Computed values

| Formula | Symmetry | System | Functional | Remark | Result |
|---|---|---|---|---|---|
| 2H-MoTe2 | - | H_i center | r2SCAN+rVV10 with HSE06 band edges | - | number of unpaired spins in charge state +1 0.00; number of unpaired spins in charge state 0 1 |
| PbAs2O6 | No. 162 | Mo_As center | r2SCAN with HSE06 band edges | - | number of unpaired spins in charge state +1 0.00; number of unpaired spins in charge state 0 1 |
| ZnAl2Se4 | I-4 | Mg on Al's site, site 2b at 0 0 0.5 | r2SCAN with HSE06 band edges | further charges may be stable | number of unpaired spins in charge state 0 1; number of unpaired spins in charge state -1 0.00 |
| 2H-WS2 | P63/mmc | Zr on W's site | r2SCAN+rVV10 with HSE06 band edges | further charges may be stable | number of unpaired spins in charge state 0 0.00; number of unpaired spins in charge state -1 1; number of unpaired spins in charge state -2 0.00 |
| α-HgS | - | N_S center | r2SCAN+rVV10 with HSE06 band edges | - | number of unpaired spins in charge state +2 1; number of unpaired spins in charge state +1 0.00; number of unpaired spins in charge state 0 1; number of unpaired spins in charge state -1 0.00 |
| MgP2 | P43212 | Si on P's site, site 8b at 0.2 0.72 0.44 | r2SCAN with HSE06 band edges | - | number of unpaired spins in charge state +1 0.00; number of unpaired spins in charge state 0 1; number of unpaired spins in charge state -1 0.00 |
| MgZn7Se8 | F-43m | Mg vacancy | r2SCAN with HSE06 band edges | further charges may be stable | number of unpaired spins in charge state +2 0.00; number of unpaired spins in charge state -1 1; number of unpaired spins in charge state -2 0.00 |
| K6Na3GaSb4 | No. 194 | Na_K center | r2SCAN+rVV10 with HSE06 band edges | further charges may be stable | number of unpaired spins in charge state +1 1; number of unpaired spins in charge state 0 0.00 |
| pyrite-type PtP2 | - | Se_P center | r2SCAN with HSE06 band edges | further charges may be stable | number of unpaired spins in charge state +1 0.00; number of unpaired spins in charge state 0 1 |
| sulvanite-type Cu3TaS4 | P-43m | S vacancy | r2SCAN with HSE06 band edges | further charges may be stable | number of unpaired spins in charge state +1 1; number of unpaired spins in charge state 0 0.00; number of unpaired spins in charge state -1 1 |
| orthorhombic CaZrO3 | Pnma | Fe on Zr's site | r2SCAN with HSE06 band edges | - | number of unpaired spins in charge state +2 4; number of unpaired spins in charge state +1 3; number of unpaired spins in charge state 0 4; number of unpaired spins in charge state -1 5; number of unpaired spins in charge state -2 4 |
| maricite-type AgMgVO4 | - | Ag_Mg center | r2SCAN with HSE06 band edges | - | number of unpaired spins in charge state 0 1; number of unpaired spins in charge state -1 0.00 |
| SbPO4 | P21/m | Sn on Sb's site | r2SCAN+rVV10 with HSE06 band edges | - | number of unpaired spins in charge state +1 0.00; number of unpaired spins in charge state 0 1; number of unpaired spins in charge state -1 0.00 |
| baghdadite (Ca3ZrSi2O9) | - | Zr_Si center, site multiplicity 4, Wyckoff letter e, coordinates 0.17 0.62 0.68 | r2SCAN with HSE06 band edges | - | number of unpaired spins in charge state -4 0.00 |
| high-temperature BaSiO3 | - | Fe_Si center | r2SCAN with HSE06 band edges | - | number of unpaired spins in charge state +2 2; number of unpaired spins in charge state 0 4; number of unpaired spins in charge state -1 5; number of unpaired spins in charge state -2 4; number of unpaired spins in charge state -3 3 |
| 2H-CuAlO2 | No. 194 | Al_Cu center | r2SCAN with HSE06 band edges | - | number of unpaired spins in charge state +2 0.00; number of unpaired spins in charge state +1 1; number of unpaired spins in charge state 0 0.00; number of unpaired spins in charge state -1 1 |